{"formula": "Cu3Sn4O12", "sg": "Im-3", "xc": "r2SCAN", "colour CIELAB (L*)": 54, "colour CIELAB (a*)": 2, "colour CIELAB (b*)": 5, "colour CIELAB (C*)": 6}
{"formula": "B2 PdCu", "sg": "Pm-3m", "xc": "r2SCAN", "colour CIELAB (L*)": 82, "colour CIELAB (a*)": 1, "colour CIELAB (b*)": 3, "colour CIELAB (C*)": 3}
{"formula": "Ag4Zn3Ga", "sg": "P4/mmm", "xc": "r2SCAN", "colour CIELAB (L*)": 89, "colour CIELAB (a*)": 4, "colour CIELAB (b*)": 1, "colour CIELAB (C*)": 4}
{"formula": "La4Pt3Sn", "sg": "Pmm2", "xc": "r2SCAN", "colour CIELAB (L*)": 73, "colour CIELAB (a*)": 1, "colour CIELAB (b*)": 0.00, "colour CIELAB (C*)": 1}
{"formula": "PtAg5Zn6", "sg": "Immm", "xc": "r2SCAN", "colour CIELAB (L*)": 91, "colour CIELAB (a*)": 2, "colour CIELAB (b*)": 30, "colour CIELAB (C*)": 30}
{"formula": "hexagonal tungsten carbide", "sg": "P-6m2", "xc": "r2SCAN", "colour CIELAB (L*)": 72, "colour CIELAB (a*)": 0.00, "colour CIELAB (b*)": -4, "colour CIELAB (C*)": 4}
{"formula": "La2Pd2In", "sg": "Cmmm", "xc": "r2SCAN", "colour CIELAB (L*)": 75, "colour CIELAB (a*)": -1, "colour CIELAB (b*)": 7, "colour CIELAB (C*)": 7}
{"formula": "Ca3Ag4Zn4", "sg": "C2/m", "xc": "r2SCAN", "colour CIELAB (L*)": 90, "colour CIELAB (a*)": 0.00, "colour CIELAB (b*)": 2, "colour CIELAB (C*)": 2}